DFT results

r²SCAN predicts that BaSrSn2S4 (space group P2/m) (on the lattice of BaSrSn2Se4) has a frequency of the lowest Γ-point optical mode (negative values denote imaginary frequencies) of -93.90 cm⁻¹, an ε∞ (isotropic average) of 7.028 and a polarization-averaged long-wavelength refractive index of 2.651.